DFT results

Compound; Space group; Case; Theory; Remark; Defect formation energy at mid-gap [eV]
ordered Sr₀.₅Ca₀.₅Se; P4/nmm; Ca interstitial, in the growth regime where the defect forms most readily; r2SCAN+rVV10 with HSE06 band edges; further charges may be stable; 1.09